DFT results

Q: What does r2SCAN meta-GGA give for Ca6Ga2NF in Fm-3m?
A: The bare plasma frequency ω_pl is 3.47 eV, the rms Fermi velocity ⟨v_F²⟩^(1/2) is 3.88 ×10⁵ m/s, the electrical resistivity times electron MFP is 19.1 ×10⁻¹⁶ Ω m² and the spin polarisation of the current is -17 %.